First-principles data

Within LDA, cubic Br6 Rb2 Zr1 (Fm-3m, cubic) is found to have a unit cell volume of 1087 Å³ and a number of atoms in the cell of 36.